{"compound": "Sr2Co3RuGe4", "space_group": "P-4m2", "method": "r2SCAN", "E_hull [meV atom⁻¹]": 5, "atomisation energy per atom [eV atom⁻¹]": 4.36, "N(E_F) [per eV per atom]": 0.35, "γ_band [mJ/(mol K²)]": 8.3, "crystallographic density D_x [g/cm^3]": 6.78}
{"compound": "Mg2RhGe2", "space_group": "C2/m", "method": "r2SCAN", "E_hull [meV atom⁻¹]": 36, "atomisation energy per atom [eV atom⁻¹]": 3.76, "N(E_F) [per eV per atom]": 0.26, "γ_band [mJ/(mol K²)]": 3.10, "crystallographic density D_x [g/cm^3]": 5.55}
{"compound": "MgCuAg", "space_group": "P4/nmm", "method": "r2SCAN", "E_hull [meV atom⁻¹]": 66, "atomisation energy per atom [eV atom⁻¹]": 2.90, "N(E_F) [per eV per atom]": 0.29, "γ_band [mJ/(mol K²)]": 2.04, "crystallographic density D_x [g/cm^3]": 6.85}
{"compound": "ScFe12", "space_group": "I4/mmm", "method": "r2SCAN", "E_hull [meV atom⁻¹]": 60, "atomisation energy per atom [eV atom⁻¹]": 4.60, "N(E_F) [per eV per atom]": 0.48, "γ_band [mJ/(mol K²)]": 14.7, "crystallographic density D_x [g/cm^3]": 7.15}
{"compound": "RhCu2Zn6", "space_group": "C2/m", "method": "r2SCAN", "E_hull [meV atom⁻¹]": 78, "atomisation energy per atom [eV atom⁻¹]": 2.61, "N(E_F) [per eV per atom]": 0.26, "γ_band [mJ/(mol K²)]": 5.49, "crystallographic density D_x [g/cm^3]": 8.72}
{"compound": "AgAu6Zn3", "space_group": "P21/m", "method": "r2SCAN", "E_hull [meV atom⁻¹]": 9, "atomisation energy per atom [eV atom⁻¹]": 2.94, "N(E_F) [per eV per atom]": 0.27, "γ_band [mJ/(mol K²)]": 6.3, "crystallographic density D_x [g/cm^3]": 15.06, "ΔE_f with SOC [eV atom⁻¹]": -0.167}
{"compound": "Mg4Rh2GaSi", "space_group": "P-6m2", "method": "r2SCAN", "E_hull [meV atom⁻¹]": 24, "atomisation energy per atom [eV atom⁻¹]": 3.68, "N(E_F) [per eV per atom]": 0.42, "γ_band [mJ/(mol K²)]": 7.92, "crystallographic density D_x [g/cm^3]": 4.85}
{"compound": "CaAu2Zn9", "space_group": "I41/amd", "method": "r2SCAN", "E_hull [meV atom⁻¹]": 6, "atomisation energy per atom [eV atom⁻¹]": 2.13, "N(E_F) [per eV per atom]": 0.30, "γ_band [mJ/(mol K²)]": 8.4, "crystallographic density D_x [g/cm^3]": 8.66, "ΔE_f with SOC [eV atom⁻¹]": -0.290}
{"compound": "Zr4VNi4P4", "space_group": "I4/m", "method": "r2SCAN", "E_hull [meV atom⁻¹]": 69, "atomisation energy per atom [eV atom⁻¹]": 5.68, "N(E_F) [per eV per atom]": 0.66, "γ_band [mJ/(mol K²)]": 20.3, "crystallographic density D_x [g/cm^3]": 6.98}
{"compound": "Sr2AgZrSe5", "space_group": "Cmc21", "method": "r2SCAN+rVV10", "E_hull [meV atom⁻¹]": 83, "atomisation energy per atom [eV atom⁻¹]": 4.49, "N(E_F) [per eV per atom]": 0.39, "γ_band [mJ/(mol K²)]": 8.28, "crystallographic density D_x [g/cm^3]": 5.55}
{"compound": "Hf3VMn8", "space_group": "Cm", "method": "r2SCAN", "E_hull [meV atom⁻¹]": 84, "atomisation energy per atom [eV atom⁻¹]": 4.23, "N(E_F) [per eV per atom]": 0.62, "γ_band [mJ/(mol K²)]": 17.6, "crystallographic density D_x [g/cm^3]": 9.22, "ΔE_f with SOC [eV atom⁻¹]": -0.103}
{"compound": "NbRhTe5", "space_group": "Cmcm", "method": "r2SCAN+rVV10", "E_hull [meV atom⁻¹]": 41, "atomisation energy per atom [eV atom⁻¹]": 4.01, "N(E_F) [per eV per atom]": 0.39, "γ_band [mJ/(mol K²)]": 6.44, "crystallographic density D_x [g/cm^3]": 7.29, "ΔE_f with SOC [eV atom⁻¹]": -0.420}
{"compound": "ScAg4", "space_group": "I4/m", "method": "r2SCAN", "E_hull [meV atom⁻¹]": 0.0, "atomisation energy per atom [eV atom⁻¹]": 3.29, "N(E_F) [per eV per atom]": 0.36, "γ_band [mJ/(mol K²)]": 4.25, "crystallographic density D_x [g/cm^3]": 8.92}
{"compound": "LuRh3B", "space_group": "Pm-3m", "method": "r2SCAN", "E_hull [meV atom⁻¹]": 0.0, "atomisation energy per atom [eV atom⁻¹]": 6.22, "N(E_F) [per eV per atom]": 0.62, "γ_band [mJ/(mol K²)]": 7.35, "crystallographic density D_x [g/cm^3]": 11.56}
{"compound": "Y7Cu3", "space_group": "P63mc", "method": "r2SCAN", "E_hull [meV atom⁻¹]": 31, "atomisation energy per atom [eV atom⁻¹]": 4.17, "N(E_F) [per eV per atom]": 0.83, "γ_band [mJ/(mol K²)]": 19.6, "crystallographic density D_x [g/cm^3]": 5.08}
{"compound": "EuYbHg2Bi4", "space_group": "I4mm", "method": "r2SCAN+rVV10", "E_hull [meV atom⁻¹]": 16, "atomisation energy per atom [eV atom⁻¹]": 2.55, "N(E_F) [per eV per atom]": 0.45, "γ_band [mJ/(mol K²)]": 8.56, "crystallographic density D_x [g/cm^3]": 11.64, "ΔE_f with SOC [eV atom⁻¹]": -0.523}
{"compound": "Mg5Au3", "space_group": "P63/mcm", "method": "r2SCAN", "E_hull [meV atom⁻¹]": 0.0, "atomisation energy per atom [eV atom⁻¹]": 2.89, "N(E_F) [per eV per atom]": 0.36, "γ_band [mJ/(mol K²)]": 6.72, "crystallographic density D_x [g/cm^3]": 7.70, "ΔE_f with SOC [eV atom⁻¹]": -0.552}
{"compound": "MgIr3(SO4)6", "space_group": "R3", "method": "r2SCAN", "E_hull [meV atom⁻¹]": 0.0, "atomisation energy per atom [eV atom⁻¹]": 4.50, "N(E_F) [per eV per atom]": 0.26, "γ_band [mJ/(mol K²)]": 20.4, "crystallographic density D_x [g/cm^3]": 4.58, "ΔE_f with SOC [eV atom⁻¹]": -1.308}
{"compound": "Ta3CSe3", "space_group": "R-3", "method": "r2SCAN+rVV10", "E_hull [meV atom⁻¹]": 82, "atomisation energy per atom [eV atom⁻¹]": 6.64, "N(E_F) [per eV per atom]": 0.39, "γ_band [mJ/(mol K²)]": 6.37, "crystallographic density D_x [g/cm^3]": 10.2, "ΔE_f with SOC [eV atom⁻¹]": -0.802}
{"compound": "Ce4UO10", "space_group": "I4/m", "method": "r2SCAN+U", "E_hull [meV atom⁻¹]": 7, "N(E_F) [per eV per atom]": 0.51, "γ_band [mJ/(mol K²)]": 18.0, "crystallographic density D_x [g/cm^3]": 7.86, "DOS at the Fermi level (SOC included) [per eV per atom]": 0.56}
{"compound": "GdNi2Ir3", "space_group": "P6/mmm", "method": "r2SCAN", "E_hull [meV atom⁻¹]": 3, "atomisation energy per atom [eV atom⁻¹]": 6.21, "N(E_F) [per eV per atom]": 0.77, "γ_band [mJ/(mol K²)]": 10.92, "crystallographic density D_x [g/cm^3]": 15.01, "ΔE_f with SOC [eV atom⁻¹]": -0.446}
{"compound": "Sm2Te5", "space_group": "Cmcm", "method": "r2SCAN+rVV10", "remark": "4f levels left out", "E_hull [meV atom⁻¹]": 1, "N(E_F) [per eV per atom]": 0.16, "γ_band [mJ/(mol K²)]": 2.66, "crystallographic density D_x [g/cm^3]": 7.34, "ΔE_f with SOC [eV atom⁻¹]": -1.274}
{"compound": "Fe3SnGe", "space_group": "R-3m", "method": "r2SCAN", "E_hull [meV atom⁻¹]": 66, "atomisation energy per atom [eV atom⁻¹]": 4.22, "N(E_F) [per eV per atom]": 0.62, "γ_band [mJ/(mol K²)]": 7.30, "crystallographic density D_x [g/cm^3]": 7.79, "ΔE_f with SOC [eV atom⁻¹]": 0.006}
{"compound": "Sc4Mo2In3C3", "space_group": "C2/c", "method": "r2SCAN", "E_hull [meV atom⁻¹]": 0.0, "atomisation energy per atom [eV atom⁻¹]": 5.37, "N(E_F) [per eV per atom]": 0.34, "γ_band [mJ/(mol K²)]": 9.6, "crystallographic density D_x [g/cm^3]": 6.25}